Calculations on TaNb5Ir2 (P-4m2) with LDA yield a D(E) averaged from about 0.2 eV below to about 0.2 eV above E_F of 0.653 states/eV per atom.

Calculations on In1 Pt3 (I4/mmm) (+2.4% uniaxial strain along [110]) with LDA yield a D(E) averaged from about 0.2 eV below to about 0.2 eV above E_F of 0.841 states/eV per atom, a mean Fermi speed of 3.332 10⁵ m/s, a total energy per atom referenced to zero strain of 3.439 meV per atom and a uniaxial stress (+ tensile, − compressive) of 2.571 GPa.

With LDA (VWN), we obtain for Cu5Co3PtNi (P4mm) a D(E) averaged from about 0.2 eV below to about 0.2 eV above E_F of 1.111 states/eV per atom, a near-E_F spin polarization of -64.79 % and a largest on-site spin moment of 1.621 μ_B.

With r²SCAN, we obtain for Ni7 Ta1 (I4/mmm) (on the lattice of TaPd7) a D(E) averaged from about 0.2 eV below to about 0.2 eV above E_F of 1.264 states/eV per atom, a near-E_F spin polarization of -62.64 % and a largest on-site spin moment of 0.907 μ_B.

With rev-vdW-DF2, we obtain for S4 Se2 V1 Zr2 (P3m1) a D(E) averaged from about 0.2 eV below to about 0.2 eV above E_F of 0.354 states/eV per atom, a near-E_F spin polarization of -14.97 % and a largest on-site spin moment of 0.970 μ_B.

With TASK, we obtain for Ba1 Cu1 Ga3 (I4mm) a D(E) averaged from about 0.2 eV below to about 0.2 eV above E_F of 0.351 states/eV per atom.

Calculations on Hg2 Sn2 Sr3 (Immm) with AM05 yield a D(E) averaged from about 0.2 eV below to about 0.2 eV above E_F of 0.435 states/eV per atom.

With rVV10+SOC, we obtain for Fe4 Mg1 Ti3 (R-3m) a D(E) averaged from about 0.2 eV below to about 0.2 eV above E_F of 0.959 states/eV per atom, a largest on-site spin moment of 0.739 μ_B and a largest absolute orbital contribution to an atom's magnetic moment of 0.047 μ_B.